Simulation summary

Q: What does r²SCAN+rVV10 give for RbK2Tl2Cl5 (rubidium potassium thallium chloride) (No. 71)?
A: The Bader volume averaged over Rb sites is 27.9 Å^3, the Bader volume averaged over K sites is 21.4 Å^3, the Bader volume averaged over Tl sites is 32.8 Å^3 and the Bader volume averaged over Cl sites is 36.6 Å^3.

Task: estimate the r2SCAN result for LaRuSi3 (lanthanum ruthenium silicide) (No. 107).
Answer: density ρ 5.94 g/cm^3, decomposition energy (negative if stable) 4 meV atom⁻¹, E_coh 5.58 eV/atom and density of states at the Fermi level 0.37 per eV per atom

Q: What does vdW-DF-cx give for YSiH (No. 63)?
A: The V/N is 15 Å³ per atom.

Task: estimate the r2SCAN result for ZrTi2In (P4/mmm).
Answer: Zr 4d partial density of states at the Fermi level per eV per Zr atom 0.84, Ti 3d partial density of states at the Fermi level per eV per Ti atom 0.74, In 5s partial density of states at the Fermi level per eV per In atom 0.005 and In 5p partial density of states at the Fermi level per eV per In atom 0.23

Task: estimate the HSE06 result for intermetallic MgYZn2Al (No. 119).
Answer: V/N 20 Å³ per atom

Q: What does PBEsol give for PtRuNi2Si2 (platinum ruthenium nickel silicide) (No. 99)?
A: The lowest q = 0 optical phonon frequency ν_opt (minus sign if imaginary) is 108.0 cm-1.

Task: estimate the r²SCAN+U+rVV10 result for Rb2MoOBr5 (I4mm).
Answer: distance to the convex hull 13 meV atom⁻¹ and density ρ 4.12 g/cm^3

Task: estimate the HSE06 result for monoclinic Cr3Se4.
Answer: calculated band gap in one spin channel 2.14 eV